Calculated properties

## hexagonal Nd2Fe3Ni9As7 (P-6, hexagonal)
DFT (PBE) results
unit cell volume: 299.0 Å³
number of atoms in the cell: 21

## rhombohedral CuAlSe2 (R-3m, rhombohedral)
SevenNet-l3i5 (machine-learned potential) results
unit cell volume (hexagonal axes): 270.2 Å³
number of atoms in the cell: 12

## monoclinic Pt4TiSi3 (Pm, monoclinic)
MACE-MPA-0 (machine-learned potential) results
volume of the conventional unit cell: 126.5 Å³
number of atoms in the cell: 8

## cubic Sc3Os2B (Fd-3m, cubic)
DFT (r2SCAN) results
unit cell volume (96 atoms): 1603 Å³

## orthorhombic AgCrZrSe4 (Imma, orthorhombic)
DFT (r2SCAN) results
unit cell volume: 665.6 Å³
number of atoms in the cell: 28

## In2AlP3 (Cmc21)
DFT (PBEsol) results
volume of the conventional unit cell (24 atoms): 565.1 Å³

## hcp Ru (P63/mmc)
DFT (PBEsol) results
unit-cell volume (2 atoms): 26.64 Å³

## HfVTa2Ge2 (I4mm)
DFT (r2SCAN) results
volume of the unit cell: 207.2 Å³
number of atoms in the cell: 12
volume per atom: 17.26 Å³

## monoclinic Ba8CuN2 (C2/m, monoclinic)
r2SCAN+rVV10 results
unit cell volume: 1116 Å³
number of atoms in the cell: 22

## monoclinic CdAl4O7 (C2/c, monoclinic)
DFT (PBEsol) results
cell volume V: 585.3 Å³
number of atoms in the cell: 48
volume per atom: 12.19 Å³

## tetragonal NaBiTi2O6 (P4mm, tetragonal)
DFT (LDA) results
remark: doubtful: it relaxed to a cell whose proportions differ from the given one's by over 8%
cell volume V: 117.2 Å³
number of atoms in the cell: 10

## orthorhombic SiO2 (Pccn, orthorhombic)
rigid-ion Morse (force field) results
cell volume: 327.7 Å³
number of formula units Z: 8
volume per atom: 13.66 Å³

## monoclinic TiS3 (P21/m, monoclinic)
r2SCAN+D3(BJ) results
unit-cell volume: 147.0 Å³
number of atoms in the cell: 8

## tetragonal CdAu2Al (P4/mmm, tetragonal)
hybrid DFT (HSE06) results
cell volume: 70.95 Å³
number of atoms in the cell: 4
volume per atom: 17.74 Å³

## trigonal Zn2Hg2Se3Te (P3m1, trigonal)
hybrid DFT (HSE06) results
volume of the conventional unit cell: 221.7 Å³
number of formula units Z: 1

## Ta4Mn (I4/m)
DFT (r2SCAN) results
cell volume V: 165.7 Å³
number of formula units Z: 2

## rhombohedral Mg2Zn3Te5 (R3m, rhombohedral)
DFT (PBEsol) results
volume of the unit cell (hexagonal axes): 899.4 Å³
number of formula units Z: 3
volume per atom: 29.98 Å³

## rhombohedral CaAl2S4 (R-3m, rhombohedral)
HSE06+D3 results
volume of the unit cell (hexagonal axes, Z = 3): 469.4 Å³

## hexagonal Y2ZnGe3 (P6/mmm, hexagonal)
DFT (r2SCAN) results
unit cell volume: 245.5 Å³
number of atoms in the cell: 12
volume per atom: 20.46 Å³

## tetragonal BiGa2S4 (P4/nnc, tetragonal)
r2SCAN+rVV10 results
cell volume: 673.1 Å³
number of formula units Z: 4
volume per atom: 24.04 Å³

## rhombohedral LiReN2 (R3m, rhombohedral)
DFT (r2SCAN) results
unit cell volume (hexagonal axes, Z = 3): 110.4 Å³
volume per atom: 9.200 Å³

## TaMo2B2 (P4/mbm)
DFT (PBE) results
volume of the unit cell: 237.0 Å³
number of formula units Z: 4

## orthorhombic WGeSi (F222, orthorhombic)
TM results
conventional cell volume (24 atoms): 338.3 Å³
volume per atom: 14.09 Å³

## rhombohedral Mg5ZnTe3Se3 (R3, rhombohedral)
PET-OMat-S+D3(BJ) (machine-learned potential) results
cell volume V (hexagonal axes): 1029 Å³
number of formula units Z: 3

## tetragonal WMoO6 (P4mm, tetragonal)
PET-MAD-S 1.6 (machine-learned potential) results
cell volume: 112.5 Å³
number of formula units Z: 1

## orthorhombic La2ScAl3O9 (Cmmm, orthorhombic)
SevenNet-0 (machine-learned potential) results
volume of the conventional unit cell (Z = 2): 318.9 Å³

## trigonal ordered Hg0.5Cd0.5S0.75Se0.25 (P3m1, trigonal)
DFT (PBEsol) results
volume of the conventional unit cell (8 atoms): 208.1 Å³

## monoclinic LiSePS (Pm, monoclinic)
DFT (LDA) results
volume of the conventional unit cell (Z = 1): 71.25 Å³

## tetragonal CoBe3 (I4/mmm, tetragonal)
DFT (r2SCAN) results
volume of the conventional unit cell (Z = 2): 66.56 Å³
volume per atom: 8.320 Å³

## tetragonal Al2GaN2As (I4mm, tetragonal)
DFT (r2SCAN) results
cell volume (Z = 2): 150.2 Å³

## orthorhombic SrMg4Pd (Pmma, orthorhombic)
DFT (r2SCAN) results
conventional cell volume (12 atoms): 299.5 Å³

## monoclinic Nb3O5F4 (C2/m, monoclinic)
r2SCAN+rVV10 results
volume of the unit cell: 367.0 Å³
number of atoms in the cell: 24
volume per atom: 15.29 Å³